Simulation summary

| Crystal | Symmetry | Functional | VB effective density of states at room temperature [per cm³] | Energy separation to the next valence band of the same spin [eV] | Energy spacing ΔE between the α- and β-spin valence-band tops [eV] |
|---|---|---|---|---|---|
| rhombohedral B2 K2 O6 U1 | R-3m | r2SCAN+U | 3.4e+20 | 0.30 | 1.98 |
| monoclinic Co1 K2 O6 Pd2 | C2/m | r2SCAN+U | 7.6e+20 | 0.01 | 0.06 |